DFT results

Crystal & Symmetry & Method & Remark & Result \\
\hline
Na3SbS4 & R3c & PBE & - & unit cell volume (hexagonal axes) 1157 Å³; number of formula units Z 6 \\
KAlHf2O6 & P4/mmm & MACE-MPA-0 (machine-learned potential) & - & unit cell volume (Z = 1) 137.9 Å³; volume per atom 13.79 Å³ \\
Cd2Mg3ZnS6 & Pm & PET-OMAD-S (machine-learned potential) & - & unit cell volume (Z = 1) 272.3 Å³ \\
Y2Tl5In & I4/mmm & MACE-MPA-0 (machine-learned potential) & - & unit cell volume (16 atoms) 431.1 Å³ \\
Mo2BC & Cmcm & PBEsol & - & unit cell volume 162.7 Å³; number of formula units Z 4 \\
ThPaPt2 & P21/c & r2SCAN & - & unit cell volume 377.1 Å³; number of formula units Z 4 \\
cubic K2SiH6 & - & r2SCAN+rVV10 & - & unit cell volume (Z = 4) 455.0 Å³; volume per atom 12.64 Å³ \\
NaCaCuO2 & I4mm & LAK & - & unit cell volume 141.9 Å³; number of formula units Z 2 \\
Ti2Pt2SnSi & P-4m2 & PBEsol & - & unit cell volume 107.8 Å³; number of formula units Z 1 \\
Tl3Cr2O8 & R-3m & r2SCAN+rVV10 & - & unit cell volume (hexagonal axes, 39 atoms) 595.1 Å³; volume per atom 15.26 Å³ \\
ZrCoCu2 & I4/mmm & EAM (force field) & doubtful: it relaxed to a cell whose proportions differ from the given one's by over 8% & unit cell volume (8 atoms) 108.2 Å³ \\
YSc3Ni4Bi4 & P-43m & PET-OMAD-S (machine-learned potential) & - & unit cell volume 241.3 Å³; number of atoms in the cell 12; volume per atom 20.11 Å³ \\
NiTa2O6 & Cmmm & PBEsol & not the ground state & unit cell volume (Z = 4) 403.4 Å³ \\
NaTe4 & P-1 & r2SCAN+rVV10 & - & unit cell volume 324.4 Å³; number of atoms in the cell 10 \\
Li3Pd2Ag & P-3m1 & r2SCAN & - & unit cell volume 87.18 Å³; number of formula units Z 1 \\
KTa8C8 & I4/mmm & revTPSS & - & unit cell volume 425.3 Å³; number of atoms in the cell 34 \\